* LaLuCu2Ni2 (P-3m1): PET-OMat-S (machine-learned potential) volume of the unit cell 109.8 Å³, number of atoms in the cell 6
* CdO (Fm-3m): DFT (r2SCAN) volume of the conventional unit cell 104.3 Å³, number of atoms in the cell 8, volume per atom 13.04 Å³
* NbZrSi2O8 (I-4m2): MACE-MPA-0 (machine-learned potential) volume of the unit cell 266.6 Å³, number of atoms in the cell 24
* HgZnO2 (C222): DFT-PBEsol conventional cell volume 342.2 Å³, number of formula units Z 6, volume per atom 14.26 Å³